r2SCAN+rVV10 gives Sb2TeSe2 (R-3m) a magnetic moment of 0.00 μB per formula unit.